First-principles data

| Formula | Space group | Theory | Result |
|---|---|---|---|
| trigonal Zn$_3$Au$_4$Cu$_5$ | No. 150 | PET-OMAD-S (machine-learned potential) | unit cell volume 168.0 Å³; number of atoms in the cell 12 |
| trigonal Pt$_2$Ir | No. 164 | hybrid DFT (HSE06) | unit cell volume (3 atoms) 44.23 Å³ |